Computed values

Ir2Si3 (P63/mmc, No. 194) by DFT-r2SCAN -> shear modulus 62.7 GPa, Young's modulus 171 GPa, Poisson ratio 0.36, density 10.2 g/cm³, hydrostatic bulk modulus 208 GPa, universal anisotropy index 3.6
Al4AgPd3Y2 (P-4m2, No. 115) by DFT-r2SCAN -> shear modulus 16.1 GPa, Young's modulus 46.1 GPa, Poisson ratio 0.43, density 6.32 g/cm³, hydrostatic bulk modulus 109 GPa, universal anisotropy index 12
In3Se4 (P-43m, No. 215) by r²SCAN+rVV10 -> shear modulus 3 GPa, Young's modulus 9 GPa
Rh3LuC (Pm-3m, No. 221) by DFT-r2SCAN -> shear modulus 90.5 GPa, Young's modulus 239 GPa, Poisson ratio 0.32, density 11.8 g/cm³, hydrostatic bulk modulus 224 GPa, universal anisotropy index 0.01
Mn3B (P21/m, No. 11) by DFT-r2SCAN -> shear modulus 67 GPa, Young's modulus 164 GPa
W2CdCaO8 (I-4, No. 82) by r²SCAN+rVV10 -> shear modulus 32 GPa, Young's modulus 88 GPa
CrAlLi2O4 (P2/m, No. 10) by r²SCAN+U -> shear modulus 102 GPa, Young's modulus 248 GPa, Poisson ratio 0.22, density 3.88 g/cm³, hydrostatic bulk modulus 143 GPa, universal anisotropy index 1.3
ZnSrGe (P63/mmc, No. 194) by DFT-r2SCAN -> shear modulus 38.7 GPa, Young's modulus 92.8 GPa, Poisson ratio 0.20, density 5.08 g/cm³, hydrostatic bulk modulus 50.1 GPa, universal anisotropy index 0.39
CrAl7Be4O16 (Pm, No. 6) by r²SCAN+U -> shear modulus 160 GPa, Young's modulus 391 GPa
Zn4LaCa2 (Immm, No. 71) by DFT-r2SCAN -> shear modulus 18.3 GPa, Young's modulus 47.8 GPa, Poisson ratio 0.30, density 4.59 g/cm³, hydrostatic bulk modulus 38.8 GPa, universal anisotropy index 0.94
GaCuPtNi (Pmmm, No. 47) by DFT-r2SCAN -> shear modulus 80.3 GPa, Young's modulus 212 GPa, Poisson ratio 0.32, density 12.6 g/cm³, hydrostatic bulk modulus 200 GPa, universal anisotropy index 0.55
CoGeS (P21, No. 4) by DFT-r2SCAN -> shear modulus 105 GPa, Young's modulus 251 GPa, Poisson ratio 0.20, density 6.33 g/cm³, hydrostatic bulk modulus 137 GPa, universal anisotropy index 0.32